DFT results

When orthorhombic SrPdO2 [Cmme, No. 67] is calculated with r2SCAN, the imaginary dielectric function ε2 (interband only) at 3 eV is 3.2 and the imaginary dielectric function ε2 (interband only) at 5 eV is 5.3.

When monoclinic Nb2RhPd6 [C2/m, No. 12] is calculated with r2SCAN, the imaginary dielectric function ε2 (interband only) at 3 eV is 25 and the imaginary dielectric function ε2 (interband only) at 5 eV is 7.5.

We ran r2SCAN on monoclinic Y3Rh7As4 [C2/m, No. 12] and found that its imaginary dielectric function ε2 (interband only) at 0.5 eV is 53, its imaginary dielectric function ε2 (interband only) at 0.75 eV is 30, its imaginary dielectric function ε2 (interband only) at 1 eV is 30, its imaginary dielectric function ε2 (interband only) at 1.25 eV is 28, its imaginary dielectric function ε2 (interband only) at 1.5 eV is 25 and its imaginary dielectric function ε2 (interband only) at 2 eV is 22.

We ran r2SCAN+rVV10 on monoclinic CuAsSe2 [Cm, No. 8] and found that its imaginary dielectric function ε2 (interband only) at 0.5 eV is 2.6, its imaginary dielectric function ε2 (interband only) at 0.75 eV is 4.8, its imaginary dielectric function ε2 (interband only) at 1 eV is 4.7, its imaginary dielectric function ε2 (interband only) at 1.25 eV is 4.2, its imaginary dielectric function ε2 (interband only) at 1.5 eV is 4.9 and its imaginary dielectric function ε2 (interband only) at 2 eV is 8.3.

We ran r2SCAN on NiP4 [P21/c] and found that its imaginary dielectric function ε2 (interband only) at 3 eV is 14 and its imaginary dielectric function ε2 (interband only) at 5 eV is 16.

We ran r2SCAN on tetragonal Sc2Ni9Cu [P4/mmm, No. 123] and found that its imaginary dielectric function ε2 (interband only) at 3 eV is 15 and its imaginary dielectric function ε2 (interband only) at 5 eV is 8.4.

We ran r2SCAN on orthorhombic CaZr4N5 [Immm, No. 71] and found that its imaginary dielectric function ε2 (interband only) at 3 eV is 1.6 and its imaginary dielectric function ε2 (interband only) at 5 eV is 5.8.

We ran r2SCAN on orthorhombic Y2Ru3Ge5 [Ibam, No. 72] and found that its imaginary dielectric function ε2 (interband only) at 3 eV is 15 and its imaginary dielectric function ε2 (interband only) at 5 eV is 11.

We ran r2SCAN on tetragonal MnFeCo2 [P4/mmm, No. 123] and found that its imaginary dielectric function ε2 (interband only) at 0.5 eV is 45, its imaginary dielectric function ε2 (interband only) at 0.75 eV is 32, its imaginary dielectric function ε2 (interband only) at 1 eV is 25, its imaginary dielectric function ε2 (interband only) at 1.25 eV is 25, its imaginary dielectric function ε2 (interband only) at 1.5 eV is 26 and its imaginary dielectric function ε2 (interband only) at 2 eV is 23.

We ran r2SCAN on orthorhombic Cs2PbF5 [Immm, No. 71] and found that its imaginary dielectric function ε2 (interband only) at 0.5 eV is 0.00, its imaginary dielectric function ε2 (interband only) at 0.75 eV is 0.00, its imaginary dielectric function ε2 (interband only) at 1 eV is 0.00, its imaginary dielectric function ε2 (interband only) at 1.25 eV is 0.00, its imaginary dielectric function ε2 (interband only) at 1.5 eV is 0.00 and its imaginary dielectric function ε2 (interband only) at 2 eV is 0.00.

When orthorhombic LaMg5Sn2 [Immm, No. 71] is calculated with r2SCAN, the imaginary dielectric function ε2 (interband only) at 0.5 eV is 56, the imaginary dielectric function ε2 (interband only) at 0.75 eV is 49, the imaginary dielectric function ε2 (interband only) at 1 eV is 37, the imaginary dielectric function ε2 (interband only) at 1.25 eV is 33, the imaginary dielectric function ε2 (interband only) at 1.5 eV is 26 and the imaginary dielectric function ε2 (interband only) at 2 eV is 20.

We ran r2SCAN on CaPdCuGe2 [I-4m2] and found that its imaginary dielectric function ε2 (interband only) at 0.5 eV is 44, its imaginary dielectric function ε2 (interband only) at 0.75 eV is 23, its imaginary dielectric function ε2 (interband only) at 1 eV is 15, its imaginary dielectric function ε2 (interband only) at 1.25 eV is 12, its imaginary dielectric function ε2 (interband only) at 1.5 eV is 9.3 and its imaginary dielectric function ε2 (interband only) at 2 eV is 9.9.